First-principles data

MACE-MPA-0 (machine-learned potential) run on Hf3MoRu2 (P4/mmm) finished: c44 = 63.51 GPa, Poisson's ratio (Hill) = 0.313, longitudinal sound velocity vl (polycrystalline) = 4.749 km s⁻¹, shear sound speed (polycrystalline) = 2.478 km s⁻¹, elastic Debye temperature θD = 317.5 K
Boltzmann equation in PET-MAD, on a structure that the potential relaxed and DFT didn't run on LiNbOF4 (P4/n), temperature: 300 finished: MLIP-BTE ⟨κ_lat⟩ at 300 K = 2.31 W m⁻¹ K⁻¹, lattice thermal conductivity (LTC) along the highest-LTC direction, MLFF-based BTE, 300 K = 4.21 W m⁻¹ K⁻¹, lattice contribution to the thermal conductivity at 300 K, minimized over direction (Boltzmann equation, ML interatomic potential) = 1.37 W m⁻¹ K⁻¹, κL anisotropy (max/min) at 300 K from the phonon BTE with an ML potential = 3.08, orientation-averaged phonon thermal conductivity at 300 K excluding phonon-isotope scattering (BTE with MLIP force constants) = 2.32 W m⁻¹ K⁻¹, mean frequency-normalised phonon linewidth at 300 K from MLIP-based Boltzmann transport = 5.03 %